{"compound": "Hf2NSc", "space_group": "#194", "method": "PET-OMat-S (machine-learned potential)", "remark": "without LO-TO splitting", "top optical phonon [cm-1]": 477}
{"compound": "Cd2K2PbTe4", "space_group": "#12", "method": "MACE-MPA-0+D3(BJ) (machine-learned potential)", "lowest optical phonon at the zone centre (negative if imaginary) [cm⁻¹]": 27.96}
{"compound": "silicon-I", "method": "vdW-DF3-opt2", "bulk modulus [GPa]": 91, "observed": "bulk modulus 98.8 GPa (isothermal)"}
{"compound": "LuNiOsSi2", "space_group": "#119", "method": "DFT-r2SCAN", "electrons per atom (filled shells, Lu 5d)": 2.3, "band centre from the Fermi level (filled shells, Lu 5d) [eV]": -3.42, "electrons per atom (filled shells, Lu 4f)": 14, "band centre from the Fermi level (filled shells, Lu 4f) [eV]": -5.01, "electrons per atom (filled shells, Ni 3d)": 8.8, "band centre from the Fermi level (filled shells, Ni 3d) [eV]": -2.68}
{"compound": "SnO", "space_group": "Cmce", "method": "r²SCAN+rVV10", "powder d [pm/V]": 0.00, "largest d with pump and harmonic polarised alike [pm/V]": 0.00}
{"compound": "C26H24N2NiO2S4", "space_group": "#2", "method": "r²SCAN+rVV10", "elastic constant (C44) [GPa]": 3.6, "elastic constant (C55) [GPa]": 12.4, "elastic constant (C66) [GPa]": 4.7, "elastic constant (C14) [GPa]": 0.8, "elastic constant (C15) [GPa]": -3.2, "elastic constant (C16) [GPa]": 1.9}
{"compound": "YWN3", "space_group": "C2/c", "method": "r²SCAN shifted to the HSE06 gap", "refractive index at 589 nm (at 23° from a)": 2.63, "refractive index at 589 nm (along b)": 2.66, "refractive index at 589 nm (at 45° from c)": 2.75}
{"compound": "C2ScTa2", "space_group": "#15", "method": "DFT-r2SCAN", "states at Fermi level with spin-orbit coupling [per eV per atom]": 0.34, "cohesive energy with spin-orbit coupling [eV/atom]": 7.53}